We ran DFT-r2SCAN on Ca2Y3Co5C5 (space group P-4) and found that its total magnetic moment per formula unit is 0.00 μB. We ran DFT-HSE06 on CuFeBr2I2 (space group P1) and found that its magnetic moment is 0.00 μB/formula unit. We ran PBEsol+SOC on Fe2AgAl3 (space group P4/mmm, #123) (remark: other calculations of this phase find no net moment) and found that its net magnetic moment is 0.76 μB/formula unit. When cobalt diselenide (space group Pnma, #62) is calculated with DFT-r2SCAN (remark: the magnetic order is undecided), the total magnetic moment is 0.16 μB/formula unit. We ran HSEsol on Y3BiO6 (space group R-3, #148) and found that its magnetic moment is 0.00 μB per formula unit. We ran r2SCAN+rVV10 on Li2In2SiSe6 (space group Cc) and found that its net moment is 0.00 μB/formula unit. We ran r2SCANh on Cu16Cd8RuSi7Te8S24 (space group Cm, #8) and found that its total spin moment is 0.00 μB/formula unit. When dicalcium manganate (space group I4/mmm, #139) is calculated with r2SCAN+U, the net magnetic moment is 0.00 μB per formula unit. We ran DFT-r2SCAN on GdYS2F2 (space group P4mm, #99) and found that its total spin moment is 0.00 μB/formula unit. We ran DFT-r2SCAN on spinel CdRh2O4 and found that its magnetic moment per formula unit is 0.00 μB. When Ba5Hg3Pb3 (space group P-6m2) is calculated with DFT-PBE, the net magnetic moment is 0.00 μB per formula unit. We ran DFT-r2SCAN on OsPd8Au3Sn12 (space group P2/m) and found that its net magnetic moment is 0.00 μB per formula unit.